Simulation summary

## Ir5Au (P4/mmm)
DFT (LDA) results
volume of the conventional unit cell: 86.19 Å³
number of formula units Z: 1

## NaLaSe2 (R-3m)
PBEsol+D3(BJ) results
cell volume V (hexagonal axes, 12 atoms): 314.9 Å³